When tetragonal FrRbTl$_2$Cl$_8$ (I-4) is calculated with r2SCAN+rVV10, the valence-band separation E$_{v1}$ − E$_{v2}$ is 0.00 eV.
When a RuAl(110)/β-gallia-type Al$_2$O$_3$(100) stack is calculated with r2SCAN+rVV10 with HSE06 band edges, the n-type SBH is 2.73 eV.
When spiroffite (Mn$_2$Te$_3$O$_8$) is calculated with r2SCAN+U, the mean vibrational wavenumber of the Mn sublattice is 190 cm^-1, the mean vibrational wavenumber of the Te sublattice is 178 cm^-1 and the mean vibrational wavenumber of the O sublattice is 413 cm^-1.
When monoclinic AuO (C2/m) is calculated with r2SCAN+rVV10 shifted to the HSE06 gap, the theoretical offset of the absorption onset above the band gap is 0.62 eV and the direct absorption edge (α = 10 μm⁻¹) is 1.36 eV.
We ran r2SCAN on tetragonal CrPd$_{12}$Zn$_3$ (P4/mmm) and found that its Cr 3d PDOS at E$_F$ (states/eV/Cr atom) is 1.18, its Pd 4d PDOS at E$_F$ (states/eV/Pd atom) is 1.09 and its Zn 3d PDOS at E$_F$ (states/eV/Zn atom) is 0.013.
We ran r2SCAN+rVV10 on orthorhombic BaTiO$_3$(100) on a rhombohedral Cs$_2$O(10-14) substrate and found that its ideal work of separation (W$_{sep}$) is 2.12 J/m^2, its d$_{min}$ (film–substrate) is 1.79 angstrom and its interface dipole (ID) is 3.76 eV.
We ran r2SCAN+rVV10 on non-crystalline Ti$_{18.7}$Ta$_{6.6}$Nb$_{5.9}$O$_{68.8}$ (remark: a learned potential made the glass) and found that its harmonic specific heat at 100 K is 0.190 kJ/(kg K), its harmonic specific heat at 150 K is 0.296 kJ/(kg K), its harmonic specific heat at 200 K is 0.380 kJ/(kg K), its harmonic specific heat at 250 K is 0.443 kJ/(kg K), its harmonic specific heat at 300 K is 0.490 kJ/(kg K) and its harmonic specific heat at 400 K is 0.551 kJ/(kg K).
We ran r2SCAN with HSE06 band edges on Ta on Sr's site in Sr2TaN3 (C2/c) (site 8f at 0.23 0.12 0.42, in the growth that favours it most) and found that its energy of formation for net charge +3 with the electron chemical potential at the VBM is -4.37 eV.